{"formula": "Cd4Hg3Se3Te4", "sg": "R3m", "xc": "PET-OMAD-S (machine-learned potential)", "Hill-averaged shear modulus G_H [GPa]": 12.88, "aggregate Young's modulus Y (VRH) [GPa]": 35.26, "C11 [GPa]": 66.87, "C12 [GPa]": 36.11, "C13 [GPa]": 31.39, "C33 [GPa]": 70.68}
{"formula": "Ba2Ag3GaGe4 (barium silver gallium germanide)", "sg": "P-4m2, No. 115", "xc": "r2SCAN", "reflectance at a wavelength of 450 nm [%]": 48, "reflectance at a wavelength of 550 nm [%]": 49, "reflectance at a wavelength of 633 nm [%]": 46, "reflectance at a wavelength of 650 nm [%]": 47}